At the r2SCAN level, Zr6Sn2Si in P-62m shows a hull distance of 0.0 meV per atom, a cohesive energy of 5.71 eV/atom, a Fermi-level density of states of 0.37 per eV per atom, a γ_band of 7.92 mJ/(mol K²), a density of 6.84 g/cc and a formation energy with SOC of -0.679 eV/atom.
At the r2SCAN level, In2 Pd3 Se2 in No. 166 shows a hull distance of 69 meV per atom, a cohesive energy of 3.66 eV/atom, a Fermi-level density of states of 0.41 per eV per atom, a γ_band of 6.86 mJ/(mol K²) and a density of 8.45 g/cc.
At the r2SCAN level, Ga1 Sr5 in No. 123 shows a hull distance of 23 meV per atom, a cohesive energy of 2.12 eV/atom, a Fermi-level density of states of 0.33 per eV per atom, a γ_band of 4.62 mJ/(mol K²) and a density of 3.04 g/cc.
At the r2SCAN level, Gd₆H₂C₃O in No. 12 shows a hull distance of 9 meV per atom, a cohesive energy of 5.48 eV/atom, a Fermi-level density of states of 0.20 per eV per atom, a γ_band of 5.8 mJ/(mol K²) and a density of 8.40 g/cc.
At the r2SCAN level, Au1 Ca1 Mg2 in No. 63 shows a hull distance of 0.0 meV per atom, a cohesive energy of 2.76 eV/atom, a Fermi-level density of states of 0.46 per eV per atom, a γ_band of 4.36 mJ/(mol K²), a density of 4.97 g/cc and a formation energy with SOC of -0.542 eV/atom.
According to r2SCAN, Na3Mn2ThSe6 in C2/m has a hull distance of 39 meV per atom, a cohesive energy of 3.91 eV/atom, a Fermi-level density of states of 0.32 per eV per atom, a γ_band of 9.1 mJ/(mol K²), a density of 5.11 g/cc and a formation energy with SOC of -1.346 eV/atom.
At the r2SCAN level, NiAuBi2 in P-3m1 shows a hull distance of 0.0 meV per atom, a cohesive energy of 3.17 eV/atom, a Fermi-level density of states of 0.43 per eV per atom, a γ_band of 4.08 mJ/(mol K²), a density of 12.45 g/cc and a formation energy with SOC of 0.051 eV/atom.
At the r2SCAN level, Ba2Ir7O18 in P-1 shows a hull distance of 0.0 meV per atom, a cohesive energy of 5.17 eV/atom, a Fermi-level density of states of 0.35 per eV per atom, a γ_band of 22.1 mJ/(mol K²), a density of 9.67 g/cc and a formation energy with SOC of -1.306 eV/atom.